Simulation summary

compound, space group, case, functional, remark, result
Cd2 Pb1 S2 Se1, P1, at the lattice parameters of Cd2HgS2Se, HSE06, without LO-TO splitting, highest Γ-point phonon frequency 269 cm^-1
Ge3Se4Br4, P-42m, -, r2SCAN+rVV10, -, theoretical density 3.77 g/cm3; formation energy ΔEcp relative to the most competing phases 49 meV/atom; cohesive energy 3.05 eV/atom
Al2 Pd2 Pt1, Cmc21, -, r²SCAN, -, real part of the dielectric constant at a wavelength of 633 nm -5.2; imaginary permittivity ε″ at 633 nm 17
Bi1 Ir2 O6, P-31m, -, r²SCAN, -, elastic shear modulus 58.9 GPa; E 156 GPa; Poisson's ratio ν 0.32; theoretical density 9.91 g/cm3; bulk modulus under hydrostatic loading 134 GPa; universal anisotropy index (5G_V/GR + KV/KR − 6) 0.79
B1 La1 Rh3, Pm-3m, -, r²SCAN, -, density of electronic states at εF 0.57 per eV per atom
Cu3 La1 Te3, R-3, -, r2SCAN+rVV10 and r2SCAN, -, electron polaron coupling constant α 0.605; binding energy of the electron polaron 11 meV; electron polaron effective mass 0.59 mₑ; Fröhlich coupling constant α for holes 0.497; binding energy of the hole polaron 8.7 meV; hole-polaron mass m_pol 0.44 mₑ
Au3 Ba8 N1, C222, -, r²SCAN, -, Ba 5d PDOS at EF (states/eV/Ba atom) 0.65; Au 5d PDOS at EF (states/eV/Au atom) 0.021; N 2p PDOS at EF (states/eV/N atom) 0.17
scheelite-type zirconium germanate, -, -, HSE06, -, calculated VBM–CBM gap 5.78 eV
In1 Sc2 Zr1, P4/mmm, "(001) biaxial strain, ε = -1%", PET-OMAD-S (machine-learned potential), doubtful: it relaxed to a cell whose proportions differ from the given one's by over 8%, min. optical phonon freq. at Γ (imag. as negative) 94.39 cm^-1
Li3 O6 Ru2, C2/m, -, r²SCAN, -, electron occupation of the 4d subshell per ruthenium atom 5.8; DOS-weighted average of E − E_VBM over occupied Ru 4d states -4.45 eV; electron occupation of the 2p subshell per oxygen atom 4.9; DOS-weighted average of E − E_VBM over occupied O 2p states -4.14 eV
Ge1 O1 Se2 Sr1, P212121, -, HSE06, -, average electron effective mass 0.31 mₑ
RbMgI3 (rubidium magnesium iodide), Pnma, temperature: 300 K, r2SCAN+rVV10, -, lattice thermal conductivity (kL) 0.67 W/m·K; phonon thermal conductivity of the isotopically pure crystal 0.67 W/m·K; polycrystalline lattice thermal conductivity (100 nm grain size) 0.59 W/m·K; thermal diffusivity due to phonons 0.61 mm²/s; heat capacity at constant volume (Cv) 1.09 MJ/(m³ K); heat-capacity-weighted mean anharmonic linewidth relative to frequency (%) 5.3